When cubic PdNi3C [Pm-3m, No. 221] is calculated with PBEsol+DMFT, the γ is 20.920 mJ/(mol K²).